DFT results

r2SCAN shifted to the HSE06 gap gives PmBiPa2O8 in Pmmm a refractive index n (λ → ∞) of 2.30, an ion-clamped dielectric constant of 5.31, an index of refraction n for 589 nm light of 2.38, an optical birefringence (λ → ∞) of 0.013, a refractive-index anisotropy at 589 nm of 0.016 and an Abbe value of 22.
r2SCAN+rVV10 gives C6H5Ag2ClO5S in P21/c a conduction-band effective mass of 6.80 m₀.
DFT-r2SCAN predicts that tetragonal LaSc2Fe in P4/mmm has a mean atomic volume of 23.6 Å³ per atom.
DFT-HSE06 gives a hydrogen interstitial defect (H_i) in monoclinic CsLiCN2 in P2/c a transition level (+1/-1) above Ev of 2.27 eV and a transition level (+1/-1) below Ec of 1.75 eV.
r2SCAN+rVV10 predicts that C12H14O7 in P21 has a conduction-band effective mass of 30.00 m₀.
HSE06+SOC gives rhombohedral ZnGaAsS in R3m a Seebeck coefficient at zero doping and T = 900 K of -502 μV/K.
DFT-r2SCAN gives CaC2-type LuC2 a superconducting gap Δ of 0.51 meV, a superconducting gap spread of 25 %, a London penetration depth λL of 34 nm, a SC coherence length (ξ) of 280 nm, an electronic specific heat coefficient γ including electron-phonon enhancement of 2.5 mJ/(K² mol of formula units) and a sum of the spin-up and spin-down DOS at the Fermi energy of 0.22 per eV per atom.
DFT-r2SCAN gives triclinic FeMo3S4 in P-1 an rms displacement u_rms of S along [100] at T = 298 K of 0.076 Å, an rms displacement of S along the b axis at 298 K of 0.077 Å and a root-mean-square displacement of sulfur along the c axis at 298 K of 0.075 Å.